Calculated properties

Formula & Space group & Method & Magnetization M [μB/atom] \\
\hline
Mg5V6O10F2 & P4/mmm & r2SCAN+U & 0.00 \\
KZnSb & P6_3/mmc & r²SCAN & 0.00 \\